Within r2SCAN+rVV10, a Ru(0001) contact to monolayer WS2 is found to have an unrelaxed separation energy per unit area of 1.524 J/m², a vertical separation dz at the interface of 2.287 Å, a contact work function of 5.079 eV and a sheet-induced vacuum level shift of -0.559 eV.

Within r2SCAN+rVV10, a Sn(101) contact to monolayer BiOCl is found to have an unrelaxed separation energy per unit area of 0.266 J/m², a vertical separation dz at the interface of 3.226 Å, a contact work function of 4.186 eV and a sheet-induced vacuum level shift of 0.225 eV.

Within r2SCAN+rVV10, an In(001) contact to monolayer SnSe2 is found to have an unrelaxed separation energy per unit area of 0.969 J/m², a vertical separation dz at the interface of 2.24 Å and a contact work function of 4.17 eV.

Within r2SCAN+rVV10, a Sc(0001) contact to monolayer SnO is found to have an unrelaxed separation energy per unit area of 1.40 J/m², a vertical separation dz at the interface of 2.66 Å, a contact work function of 3.73 eV and a sheet-induced vacuum level shift of 0.141 eV.

monolayer MoSe2 on Sc(10-10) was studied in r2SCAN+rVV10 (remark: the sheet didn't stay whole), where its unrelaxed separation energy per unit area equals 3.74 J/m², its vertical separation dz at the interface equals 1.64 Å, its contact work function equals 3.67 eV and its sheet-induced vacuum level shift equals 1.06 eV.

a TiSe2 contact to monolayer arsenene was studied in r2SCAN+rVV10, where its unrelaxed separation energy per unit area equals 0.307 J/m², its vertical separation dz at the interface equals 3.14 Å, its contact work function equals 5.54 eV and its sheet-induced vacuum level shift equals -0.272 eV.

a PtTe2 contact to monolayer Bi2Te3 was studied in r2SCAN+rVV10, where its unrelaxed separation energy per unit area equals 0.265 J/m², its vertical separation dz at the interface equals 3.48 Å, its contact work function equals 4.43 eV and its sheet-induced vacuum level shift equals 0.0143 eV.

Within r2SCAN+rVV10, a Cu(111) contact to monolayer MoSSe (S side down) is found to have an unrelaxed separation energy per unit area of 0.980 J/m², a vertical separation dz at the interface of 2.334 Å, a contact work function of 5.026 eV and a sheet-induced vacuum level shift of -0.969 eV.